First-principles data

Compound  Symmetry  System  Theory  Remark  Result
anti-bixbyite magnesium phosphide  -  substitutional Ni on the Mg site  r²SCAN with HSE06 band edges  further charges may be stable  no-phonon line energy for electron trapping by the defect in charge state +1 1.66 eV; structural relaxation energy after a defect of charge +1 captures an electron 0.30 eV; average vibrational quantum for electron capture by a centre of charge +1 36 meV; lower-bound Huang-Rhys factor for capture of an electron by the defect with charge +1 8.1; classical electron capture barrier ΔE_b (initial charge +1) 1.56 eV; emission peak energy for radiative electron capture in charge state +1 1.36 eV
tetragonal yttrium niobate  -  H interstitial  r²SCAN with HSE06 band edges  -  zero-phonon transition energy for hole capture by the q = -1 defect 3.77 eV; relaxation energy for hole capture in charge state -1 2.43 eV; PL band maximum ħω_max for radiative capture of a VBM hole in charge state -1 1.34 eV; PL FWHM (300 K, hole capture, initial charge -1) 0.93 eV
SrSc2O4  Pnma  Sc vacancy, site 4c at 0.07 0.25 0.39  r²SCAN with HSE06 band edges  further charges may be stable  no-phonon line energy for electron trapping by the defect in charge state -2 3.18 eV; structural relaxation energy after a defect of charge -2 captures an electron 1.03 eV; average vibrational quantum for electron capture by a centre of charge -2 57 meV; lower-bound Huang-Rhys factor for capture of an electron by the defect with charge -2 18.1; classical electron capture barrier ΔE_b (initial charge -2) 1.12 eV; emission peak energy for radiative electron capture in charge state -2 2.15 eV
orthorhombic MgGeN2  Pna21  interstitial N  r²SCAN with HSE06 band edges  -  no-phonon line energy for electron trapping by the defect in charge state +1 2.61 eV; structural relaxation energy after a defect of charge +1 captures an electron 0.86 eV; average vibrational quantum for electron capture by a centre of charge +1 121 meV; lower-bound Huang-Rhys factor for capture of an electron by the defect with charge +1 7.1; classical electron capture barrier ΔE_b (initial charge +1) 0.90 eV; emission peak energy for radiative electron capture in charge state +1 1.75 eV
Suzuki-type Na6CdCl8  -  substitutional O on the Cl site, site multiplicity 24, Wyckoff letter e, coordinates 0.24 0 0  r²SCAN with HSE06 band edges  -  no-phonon line energy for electron trapping by the defect in charge state 0 2.98 eV; structural relaxation energy after a defect of charge 0 captures an electron 1.59 eV; average vibrational quantum for electron capture by a centre of charge 0 22 meV; lower-bound Huang-Rhys factor for capture of an electron by the defect with charge 0 72.8; classical electron capture barrier ΔE_b (initial charge 0) 0.30 eV; emission peak energy for radiative electron capture in charge state 0 1.38 eV
hexagonal W2MoSe2S4  P-6m2, no. 187  W vacancy defect  r²SCAN+rVV10 with HSE06 band edges  further charges may be stable  zero-phonon transition energy for hole capture by the q = -3 defect 0.85 eV; relaxation energy for hole capture in charge state -3 0.03 eV; PL band maximum ħω_max for radiative capture of a VBM hole in charge state -3 0.83 eV; PL FWHM (300 K, hole capture, initial charge -3) 0.09 eV
trigonal Cd2SeS  P3m1, no. 156  antisite S on the Cd sublattice, Wyck. 1b, frac. coords. 1/3 2/3 0.48  r²SCAN+rVV10 with HSE06 band edges  -  zero-phonon transition energy for hole capture by the q = -1 defect 1.12 eV; relaxation energy for hole capture in charge state -1 0.62 eV; PL band maximum ħω_max for radiative capture of a VBM hole in charge state -1 0.50 eV; PL FWHM (300 K, hole capture, initial charge -1) 0.43 eV
BiB3O6  Pca21  B vacancy, site 4a at 0.0 0.82 0.08  r²SCAN with HSE06 band edges  further charges may be stable  no-phonon line energy for electron trapping by the defect in charge state -1 3.73 eV
triclinic Rb3GePSe7  P-1, no. 2  substitutional Sb on the Se site, 2i position, fractional coordinates 0.04, 0.93, 0.69  r²SCAN+rVV10 with HSE06 band edges  -  zero-phonon transition energy for hole capture by the q = -1 defect 1.45 eV; relaxation energy for hole capture in charge state -1 0.28 eV; average vibrational quantum for hole capture by a center of charge -1 27 meV; classical barrier ΔE_b for non-radiative hole capture in the -1 charge state 1.21 eV; PL band maximum ħω_max for radiative capture of a VBM hole in charge state -1 1.17 eV; PL FWHM (300 K, hole capture, initial charge -1) 0.30 eV
tetragonal Cu2MgSiTe4  I-42m, no. 121  antisite Si on the Mg sublattice  r²SCAN+rVV10 with HSE06 band edges  further charges may be stable  no-phonon line energy for electron trapping by the defect in charge state +1 0.92 eV; structural relaxation energy after a defect of charge +1 captures an electron 0.28 eV; average vibrational quantum for electron capture by a centre of charge +1 20 meV; lower-bound Huang-Rhys factor for capture of an electron by the defect with charge +1 14.6; classical electron capture barrier ΔE_b (initial charge +1) 0.35 eV; emission peak energy for radiative electron capture in charge state +1 0.63 eV
K2LiAlP2  Ibam  Ba on K's site  r²SCAN with HSE06 band edges  further charges may be stable  zero-phonon transition energy for hole capture by the q = 0 defect 2.32 eV; relaxation energy for hole capture in charge state 0 0.31 eV; average vibrational quantum for hole capture by a center of charge 0 29 meV; lower limit of the Huang-Rhys parameter for hole capture at q = 0 10.7; classical barrier ΔE_b for non-radiative hole capture in the 0 charge state 3.29 eV; PL band maximum ħω_max for radiative capture of a VBM hole in charge state 0 2.01 eV
TbTaO4  C2/c  interstitial Tb  r²SCAN with HSE06 band edges  further charges may be stable  zero-phonon transition energy for hole capture by the q = +2 defect 3.71 eV; relaxation energy for hole capture in charge state +2 0.64 eV; average vibrational quantum for hole capture by a center of charge +2 61 meV; lower limit of the Huang-Rhys parameter for hole capture at q = +2 10.5; classical barrier ΔE_b for non-radiative hole capture in the +2 charge state 3.71 eV; PL band maximum ħω_max for radiative capture of a VBM hole in charge state +2 3.07 eV